DFT results

BeSe (space group P-3m1) | PET-MAD-S 1.6+D3(BJ) (machine-learned potential) | energy difference ΔE with respect to the zincblende phase: 102.9 meV atom⁻¹